DFT results

X2-Y2SiO5 (C2/c) (+2% biaxial strain in the (001) plane) was studied in DFT-PBEsol, where its electron band mass equals 0.52 mₑ.